Simulation summary

Ba3Mo2O9 in R-3c by r2SCAN → volume of the unit cell (hexagonal axes) 1238 Å³, number of atoms in the cell 84, volume per atom 14.74 Å³
GaAl4BP6 in Cm by PET-MAD-S 1.6 (machine-learned potential) → conventional cell volume 455.6 Å³, number of atoms in the cell 24
RuSSb in P21/c by PET-MAD-S 1.6 (machine-learned potential) → unit cell volume 222.2 Å³, number of formula units Z 4
PbMgSe2 in R-3m by LDA → unit-cell volume (hexagonal axes) 284.9 Å³, number of formula units Z 3, volume per atom 23.74 Å³
MoN2Ti in P-6m2 by PET-MAD-S 1.6 (machine-learned potential) → unit cell volume 79.19 Å³, number of formula units Z 2
KFeP in P4/nmm by r²SCAN+rVV10 → cell volume V 157.0 Å³, number of atoms in the cell 6
Ru5PdAl6 in Immm by r2SCAN → unit cell volume 320.2 Å³, number of formula units Z 2, volume per atom 13.34 Å³
Au9Cd8Sr2 in R-3m by r2SCAN → conventional cell volume (hexagonal axes) 1210 Å³, number of formula units Z 3, volume per atom 21.22 Å³